DFT results

r²SCAN with HSE06 band edges gives a F atom occupying a Te lattice site in lanthanum oxytelluride (I4/mmm, no. 139) an E(+1/0) - E_VBM of 2.29 eV and an E_CBM - E(+1/0) of 0.49 eV. r²SCAN with HSE06 band edges gives Al on Sn's site in cubic BaSnO3 (Pm-3m) an E(0/−1) - E_VBM of 1.03 eV and an E_CBM - E(0/−1) of 1.48 eV. r²SCAN+rVV10 with HSE06 band edges predicts that a Ni atom occupying a Cu lattice site in Cu2BeSiTe4 (I-42m, no. 121) has an E(+1/0) - E_VBM of 0.10 eV, an E_CBM - E(+1/0) of 0.72 eV, an E(0/−1) - E_VBM of 0.76 eV and an E_CBM - E(0/−1) of 0.05 eV. DD-RSH-CAM gives a Cd-site vacancy in ordered CdTe0.25Se0.25S0.5 (I-42m, no. 121) an E(+2/0) - E_VBM of 0.78 eV, an E_CBM - E(+2/0) of 1.25 eV, an E(0/−1) - E_VBM of 1.16 eV, an E_CBM - E(0/−1) of 0.87 eV, an E(−1/−2) - E_VBM of 1.20 eV and an E_CBM - E(−1/−2) of 0.83 eV. hybrid DFT (HSE06) gives a Te self-interstitial in ordered Mg0.5Cd0.5Te (P-4m2, no. 115) an E(+2/+1) - E_VBM of 0.19 eV, an E_CBM - E(+2/+1) of 2.18 eV, an E(+1/0) - E_VBM of 0.31 eV and an E_CBM - E(+1/0) of 2.06 eV. r²SCAN+rVV10 with HSE06 band edges predicts that S on Br's site in LaSbS2Br2 (P21/c) (site 4e at 0.42 0.12 0.37) has an E(+1/−1) - E_VBM of 1.08 eV and an E_CBM - E(+1/−1) of 1.91 eV. r²SCAN+rVV10 with HSE06 band edges predicts that a C atom occupying a N lattice site in thorium nitride bromide (P4/nmm, no. 129) (remark: further charges may be stable) has an E(+3/−1) - E_VBM of 1.58 eV and an E_CBM - E(+3/−1) of 2.05 eV. hybrid DFT (HSE06) gives a Cr atom occupying an Al lattice site in CdAlSbTe (R3m, no. 160) an E(0/−1) - E_VBM of 0.62 eV, an E_CBM - E(0/−1) of 1.16 eV, an E(−1/−2) - E_VBM of 1.61 eV and an E_CBM - E(−1/−2) of 0.17 eV.